Calculated properties

Sn5Se7 (C2/m) by PET-OMat-S (machine-learned potential) (remark: without LO-TO splitting) -> highest-frequency Γ mode without LO–TO splitting 180 cm^-1
Pb7SSe4Te2 (R-3m, no. 166), +1.6% uniaxial strain along [11-20] by GFN1-xTB (tight binding) -> volume 26.7 A^3/atom